crystal	space group	method	unit cell volume (hexagonal axes) [Å³]	number of formula units Z	volume per atom [Å³]
Ta6V6PdPt3 intermetallic	R3, #146	MACE-MPA-0 (machine-learned potential)	758.6	3	15.80